We ran HSE06 on Pb2SeS3 (Fmm2) and found that its lattice constant a is 7.632 Å, its lattice constant b is 8.788 Å, its lattice constant c is 8.780 Å, its density is 6.650 g/cm³ and its mean distance to the nearest neighbour is 2.452 Å.
When monoclinic Tl2Te3 (Cc) is calculated with LDA, the lattice constant a is 11.580 Å, the lattice constant b is 6.550 Å, the lattice constant c is 10.035 Å and the cell angle β is 122.99 degrees.